1. Co2Si (101)/RbLaS2 (0001) contact: r2SCAN+rVV10 with HSE06 band edges (remark: this method failed a lab check: a barrier's change between two metals on one substrate) electron injection barrier 3.08 eV, hole injection barrier 0.348 eV
2. Sn in place of Si at the interface of TiN(001) on Si(001), 1.35×10¹⁴ per cm²: DFT-r2SCAN (remark: an idealized interface; this method failed its lab check) electron Schottky barrier height 0.53 eV, hole barrier height 0.25 eV
3. interface between niobium monoboride and gallium arsenide (001): r2SCAN with HSE06 band edges (remark: this method failed its lab check) electron injection barrier 0.70 eV, hole injection barrier 0.53 eV
4. Ta5Si3 on Si(111), with segregated In: r2SCAN with HSE06 band edges (remark: this method failed its lab check) electron injection barrier 0.55 eV, hole injection barrier 0.57 eV
5. a-Mg$_{0.8}$Al$_{0.2}$O$_{1.1}$ gate dielectric on germanium: r2SCAN with hybrid band edges (remark: a learned potential made the glass; this method failed its lab check) CBO (barrier for electrons) 2.696 eV, VBO (barrier for holes) 2.753 eV
6. osmium (0001)/LaSb$_{5}$O$_{12}$ (10-14) stack: r2SCAN+rVV10 with HSE06 band edges (remark: this method failed a lab check: a barrier's change between two metals on one substrate) electron injection barrier 1.89 eV, hole injection barrier 2.81 eV
7. orthorhombic perovskite-type lanthanum scandate (100)–antimony (0001) interface: r2SCAN+rVV10 with HSE06 band edges electron injection barrier 3.30 eV
8. interface between SrVO$_{3}$ and cadmium selenide (0001): r2SCAN with HSE06 band edges (remark: this method failed its lab check) electron injection barrier -0.29 eV, hole injection barrier 1.70 eV
9. Hf-terminated orthorhombic perovskite-type strontium hafnate (101)–iron (110) interface: r2SCAN+rVV10 with HSE06 band edges electron injection barrier 2.48 eV
10. interface between copper monotelluride and β-Ga$_{2}$O$_{3}$ (001): r2SCAN with HSE06 band edges (remark: this method failed its lab check) electron injection barrier 1.19 eV, hole injection barrier 2.99 eV
11. interface between platinum dialuminide and 3C-SiC (001): r2SCAN with HSE06 band edges (remark: this method failed its lab check) electron injection barrier 0.97 eV, hole injection barrier 1.26 eV
12. I4/mmm In(110) on R-3m KPrTe2(10-14): r2SCAN+rVV10 with HSE06 band edges (remark: this method failed a lab check: a barrier's change between two metals on one substrate; 4f levels left out) electron injection barrier 0.778 eV, hole injection barrier 0.823 eV
13. Pt$_{2}$Si$_{3}$ (0001)/cuprous oxide (111) stack: r2SCAN+rVV10 with HSE06 band edges (remark: this method failed a lab check: a barrier's change between two metals on one substrate) electron injection barrier 1.07 eV, hole injection barrier 0.89 eV
14. monolayer PdS2 on Cu3Au(111): r2SCAN+rVV10 with HSE06 band edges (remark: this method failed a lab check: a barrier's change between two contacts, against spectra) electron injection barrier 0.526 eV, hole injection barrier 1.711 eV
15. interface between Mg$_{2}$Y and 4H-SiC (0001): r2SCAN with HSE06 band edges (remark: this method failed its lab check) electron injection barrier 2.08 eV, hole injection barrier 1.06 eV
16. Pd3Sn on Ge(110): r2SCAN with HSE06 band edges (remark: this method failed its lab check) electron injection barrier 0.51 eV, hole injection barrier 0.14 eV
17. chromium aluminum carbide (10-10)/strontium cyanamide (11-20) stack: r2SCAN+rVV10 with HSE06 band edges (remark: this method failed a lab check: a barrier's change between two metals on one substrate) electron injection barrier 2.65 eV, hole injection barrier 1.76 eV
18. platinum (111)/AlInN$_{2}$ (010) [wurtzite (10-10)] stack: r2SCAN+rVV10 with HSE06 band edges (remark: this method failed a lab check: a barrier's change between two metals on one substrate) electron injection barrier 1.08 eV, hole injection barrier 1.43 eV
19. interface between WNi$_{4}$ and O-terminated diamond (001): r2SCAN with HSE06 band edges (remark: this method failed its lab check) electron injection barrier 3.76 eV, hole injection barrier 1.53 eV
20. interface between potassium and Cd$_{2}$SeTe (110): r2SCAN with HSE06 band edges (remark: this method failed a lab check: a barrier's change between two contacts on one III–V crystal; this method failed a lab check: a barrier's change between two nitrides or other such compounds on Si or Ge) electron injection barrier -0.0537 eV, hole injection barrier 1.15 eV
21. interface between MoNi$_{3}$ and β-Ga$_{2}$O$_{3}$ (001): r2SCAN with HSE06 band edges (remark: this method failed its lab check) electron injection barrier 0.79 eV, hole injection barrier 3.40 eV
22. iridium oxide (100)/NbRuSb (110) stack: r2SCAN+rVV10 with HSE06 band edges (remark: this method failed a lab check: a barrier's change between two metals on one substrate) electron injection barrier 0.75 eV, hole injection barrier 0.24 eV
23. C2/m CoGe(100) on C2/m BaBiO3(111): r2SCAN+rVV10 with HSE06 band edges (remark: this method failed a lab check: a barrier's change between two metals on one substrate) electron injection barrier -0.07 eV, hole injection barrier 0.66 eV
24. P-3m1 Sc2C(01-11) on P4/ncc Sr3SiO5(101): r2SCAN+rVV10 with HSE06 band edges (remark: this method failed a lab check: a barrier's change between two metals on one substrate) electron injection barrier 1.08 eV, hole injection barrier 4.53 eV